Compound  Symmetry  Functional  Result
trigonal Bi$_{2}$InAuPt$_{3}$Te  P3m1, #156  r²SCAN  cell volume V 181.5 Å³; number of formula units Z 1
monoclinic Cd$_{4}$S$_{3}$Se  Cm, #8  HISS  cell volume V 413.9 Å³; number of atoms in the cell 16
CoNi2RuSi8  P4/mmm  GFN1-xTB (tight binding)  cell volume V (Z = 1) 178.6 Å³; volume per atom 14.88 Å³
Cs2K2ZnBi2 intermetallic  R-3m, No. 166  DFT-LDA  cell volume V (hexagonal axes, 21 atoms) 933.5 Å³; volume per atom 44.45 Å³